revPBE run on body-centered cubic aluminum finished: unit cell volume = 34.32 Å³, number of atoms in the cell = 2
PET-MAD-S 1.6 (machine-learned potential) run on Y3Ga (space group Cmmm, No. 65) finished: unit cell volume = 226.6 Å³, number of formula units Z = 2
SOGGA11 run on TaMo7 (space group P4/mmm, No. 123) finished: unit cell volume = 126.8 Å³, number of atoms in the cell = 8
r²SCAN+D4 run on Heusler Pd2ZrAl finished: unit cell volume = 263.2 Å³, number of formula units Z = 4, volume per atom = 16.45 Å³
SevenNet-0 (machine-learned potential) run on Ta6CN2 (space group P312, No. 149) finished: unit cell volume (Z = 1) = 123.6 Å³
r²SCAN+rVV10 run on Y6Rh5Ga (space group Immm, No. 71) finished: unit cell volume (Z = 2) = 484.3 Å³
r²SCAN run on ZrNb2C3 (space group P-3m1, No. 164) finished: unit cell volume (Z = 1) = 70.79 Å³
LDA run on ZnTe (space group F-43m) finished: unit cell volume = 213.5 Å³, number of atoms in the cell = 8
MACE-MPA-0 (machine-learned potential) run on GeSi3 (space group P3m1) finished: unit cell volume = 84.78 Å³, number of formula units Z = 1
r²SCAN run on Ti4Os5Al (space group P4/mmm) finished: unit cell volume (Z = 1) = 144.0 Å³
PBEsol run on Hf2ScN (space group P63/mmc, No. 194) finished: unit cell volume = 137.8 Å³, number of atoms in the cell = 8, volume per atom = 17.22 Å³
PBEsol run on Pd2MnAl (space group I4/mmm) finished: unit cell volume (Z = 2) = 113.1 Å³